DFT results

| formula | symmetry | theory | result |
|---|---|---|---|
| trigonal NaCs$_2$At$_3$ | P$\bar{3}$m1, no. 164 | HSE06 | unit cell volume 322.1 Å³; number of atoms in the cell 6 |
| monoclinic Ga$_5$P$_3$AsSb | Cm, no. 8 | GFN1-xTB (tight binding) | unit cell volume 479.5 Å³; number of formula units Z 2 |
| orthorhombic BeCa$_2$As$_2$ | Cmce, no. 64 | r2SCAN | unit cell volume 507.4 Å³; number of formula units Z 4; volume per atom 25.37 Å³ |
| orthorhombic Al$_2$PSb | Fdd2, no. 43 | SevenNet-0 (machine-learned potential) | unit cell volume 792.0 Å³; number of formula units Z 8 |